First-principles data

When CuTi₃ in Pm3̄n, No. 223 is calculated with r2SCAN+SOC (remark: doubtful: the average over energy may be far from the value at the Fermi level itself, and can even change the other way), the DOS near EF (about ±0.2 eV) is 1.137 states/eV per atom.
We ran LDA on Ga₂Ag₂Y in I4/mmm, No. 139 and found that its DOS near EF (about ±0.2 eV) is 0.455 states/eV per atom.